Stillinger-Weber (force field) predicts that Zn2TeSe (P3m1) has a unit cell volume of 102.6 Å³ and a number of formula units Z of 1.
PET-OMat-S (machine-learned potential) predicts that Fe2CoNi2 (I4mm) has a unit cell volume (Z = 2) of 113.9 Å³.
PET-OMat-S (machine-learned potential) predicts that NaMgAs (F-43m) has a volume of the conventional unit cell of 282.5 Å³, a number of atoms in the cell of 12 and a volume per atom of 23.55 Å³.
r²SCAN gives Lu2Ni2O7 (Fd-3m) a unit-cell volume (88 atoms) of 909.9 Å³.
TPSS predicts that thorianite (ThO2) has a volume of the unit cell (12 atoms) of 176.4 Å³.
SCAN predicts that TaNbCN (Pmm2) has a cell volume V (8 atoms) of 89.30 Å³.
r²SCAN+rVV10 gives La2GeBi (Cmcm) a unit cell volume of 509.3 Å³ and a number of atoms in the cell of 16.
r²SCAN predicts that V16AlSi14As17 (Cmm2) has a volume of the unit cell of 1380 Å³ and a number of atoms in the cell of 96.